1. Cu2ZnO3 (Pmmn): r2SCAN and HSE06 largest ω_LO among the polar modes 648 cm^-1
2. orthorhombic AgBiSF2 (Cmcm): DFT (r2SCAN) largest ω_LO among the polar modes 393 cm^-1
3. orthorhombic Rb2PtAs2 (Cmcm): r2SCAN and r2SCAN+rVV10 largest ω_LO among the polar modes 282 cm^-1
4. cubic TiMnRhSi (F-43m): DFT (r2SCAN) largest ω_LO among the polar modes 399 cm^-1
5. BaIrTeO6 (P312): r2SCAN and HSE06 largest ω_LO among the polar modes 684 cm^-1
6. open-framework Si (Si24) (Cmcm): DFT (r2SCAN) largest ω_LO among the polar modes 536 cm^-1 [expt.: Si (Fd-3m): zone-centre LO phonon 518 cm⁻¹ (300 K)]
7. monoclinic Ca2GaMoO6 (P21/c): r2SCAN+U and HSE06 largest ω_LO among the polar modes 781 cm^-1
8. cubic SrSnO3 (Pm-3m): DFT (r2SCAN) largest ω_LO among the polar modes 796 cm^-1